r²SCAN+rVV10 run on C8H10CuNS (R3) finished: bandgap pressure coefficient α_P = -85.2 meV/GPa, calculated change in band gap per unit volumetric strain = 1.02 eV, calculated logarithmic volume derivative of the minimum direct bandgap = 0.63 eV, bulk modulus under hydrostatic loading = 12.0 GPa
PBEsol run on Fe3 Rh1 Ta4 (P4/mmm, No. 123), under +1.5% shear between [100] and [001] finished: net spin moment = 0.43 Bohr magnetons per atom